{"compound": "CuPtF6", "space_group": "P-1", "method": "r2SCAN", "logarithmic volume derivative of the magnetic moment": 0.02, "bulk modulus B [GPa]": 42.9}
{"compound": "CsYbBr3", "space_group": "Pm-3m", "method": "r²SCAN+rVV10", "modulus of rigidity [GPa]": 14.6, "E-modulus [GPa]": 36.8, "Poisson coefficient": 0.26, "crystallographic density Dx [g/cm3]": 5.02, "bulk modulus B [GPa]": 25.5, "AU": 1.3}
{"compound": "BaYZn2Ge2", "space_group": "P-3m1", "method": "r2SCAN", "orbital-resolved DOS at EF for Ba 5d (eV⁻¹ per Ba atom)": 1.35, "orbital-resolved DOS at EF for Y 4d (eV⁻¹ per Y atom)": 1.25, "orbital-resolved DOS at EF for Zn 3d (eV⁻¹ per Zn atom)": 0.011, "orbital-resolved DOS at EF for Ge 4s (eV⁻¹ per Ge atom)": 0.008, "orbital-resolved DOS at EF for Ge 4p (eV⁻¹ per Ge atom)": 0.19}
{"compound": "orthorhombic-I hafnium(IV) oxide", "space_group": "Pbca", "system": "Al on the Hf site (Al_Hf)", "method": "r²SCAN with HSE06 band edges", "photoluminescence linewidth at 300 K for recombination of a conduction-band electron with the defect in charge state 0 [eV]": 0.62}
{"compound": "TiSnSSe3", "space_group": "P3m1", "system": "at 1.5 GPa", "method": "PBEsol+DMFT", "maximum long-time d-shell magnetic moment in the paramagnetic phase [Bohr magnetons]": 0.054, "highest instantaneous on-site magnetic moment of the d electrons [Bohr magnetons]": 1.437}
{"compound": "BaCaBeN2", "space_group": "Cmcm", "method": "PBEsol", "E_form [eV per atom]": -0.82}
{"compound": "hexachlorobenzene (perchlorobenzene)", "system": "(011)-oriented surface", "method": "r²SCAN+rVV10", "specific surface energy [J/m^2]": 0.13}
{"compound": "Sr3Mn2FeO9", "space_group": "P-3m1", "system": "at 300 K", "method": "r²SCAN+U", "size of cubic forces relative to harmonic forces in per cent for classical thermal motion": 18, "percent 4-phonon contribution to τ⁻¹ of heat-carrying phonons": 11, "tunnelling contribution as a percentage of thermal conductivity": 12}
{"compound": "Rb2CuFeSe4", "space_group": "Fddd", "method": "r²SCAN+rVV10", "resistivity × MFP, worst axis [×10⁻¹⁶ Ω m²]": 98.1, "degree of spin polarization of the current [%]": 100}
{"compound": "Sn(110) deposited on ZrSi(111)", "method": "r²SCAN+rVV10", "ideal work of separation (W_sep) [J/m^2]": 1.77, "minimum atom–atom distance between film and substrate [angstrom]": 2.85, "ΔΦ (Sn relative to ZrSi) [eV]": 0.353}
{"compound": "Ba2GeAs2", "space_group": "P2_1/c", "method": "r2SCAN", "κL along the highest-κ direction at 300 K (r2SCAN, BTE) [W/m-K]": 1.62, "κL(isotopically pure)/κL(natural) − 1 (r2SCAN, 300 K) [%]": 0.4}
{"compound": "Rb3Np2PuTe6", "space_group": "P-31m", "method": "r²SCAN+rVV10 shifted to the HSE06 gap", "zero-frequency electronic refractive index": 2.37, "optical permittivity ε_opt": 5.63, "index of refraction at 589 nm": 2.68, "long-wavelength refractive-index anisotropy": 0.224, "optical anisotropy Δn (589 nm)": 0.493, "threshold energy for direct absorption of 1 per micrometer [eV]": 2.20}
{"compound": "TlLuBeF6", "space_group": "P21/m", "method": "r2SCAN", "E_form [eV per atom]": -3.59}
{"compound": "DyCoIn5", "space_group": "P4/mmm", "method": "r2SCAN", "Fermi-level density of states [per eV per atom]": 0.31}
{"compound": "Pb3O2Br2", "space_group": "Pnma", "method": "r²SCAN+rVV10", "E_form [eV per atom]": -1.26, "experiment": "formation enthalpy = -738.06 kJ/mol"}
{"compound": "PdPtNi4B2", "space_group": "Amm2", "system": "(001) biaxial strain, ε = +1.6%", "method": "r2SCAN", "average volume per atom [Å^3/atom]": 10.5}
{"compound": "monolayer MoSe2/Y(0001) interface", "method": "r²SCAN+rVV10 with HSE06 band edges", "remark": "this method failed a lab check: a barrier's change between two contacts, against spectra", "barrier height ΦBn [eV]": 0.715, "barrier height ΦBp [eV]": 1.09}
{"compound": "Cs2Rb3AuP2", "space_group": "P6_3/mmc", "method": "r²SCAN+rVV10", "conduction-band effective mass [mₑ]": 0.37}
{"compound": "α-FeSi2 on N-terminated diamond(111)", "method": "r²SCAN with HSE06 band edges", "remark": "this method failed its lab check", "barrier height ΦBp [eV]": 3.70}
{"compound": "Co3Mn5O9", "space_group": "P2_1", "system": "temperature: 300", "method": "Boltzmann equation in PET-OMat, on a structure that the potential relaxed and DFT didn't", "coherence fraction κC/κL at 300 K (MLIP, BTE) [%]": 18.33, "4ph share of the total scattering rate of heat-carrying phonons at 300 K (phonon BTE with an ML potential) [%]": 9.6, "phonon mean-free-path at a normalised accumulated thermal conductivity of 0.5 at 300 K (Peierls–Boltzmann equation, ML interatomic potential) [nm]": 23.1, "lattice thermal conductivity along the a axis at 300 K from the Boltzmann transport equation with a machine learning interatomic potential [W/m-K]": 2.64, "lattice thermal conductivity along the b axis at 300 K from the Boltzmann transport equation with a machine-learning potential [W/m-K]": 3.25, "κph ∥ c (300 K, BTE, ML potential) [W/m-K]": 3.13}
{"compound": "TaNiAl2", "space_group": "P4/mmm", "system": "(110) surface, 8.0 Å film", "method": "r²SCAN+rVV10", "vacuum work function [eV]": 4.47}
{"compound": "Ra2Mg2SbPH2", "space_group": "Pm", "method": "r2SCAN", "remark": "doubtful", "reciprocal of the direction-averaged inverse hole effective mass [mₑ]": 0.603}
{"compound": "Nb2VC2", "space_group": "C2/m", "method": "r2SCAN", "net magnetization [μB per atom]": 0.00}
{"compound": "NaMg2AlTe4", "space_group": "Pmn2_1", "method": "r²SCAN+rVV10", "computed Eg^dir [eV]": 2.97, "computed Eg (with SOC) [eV]": 2.74}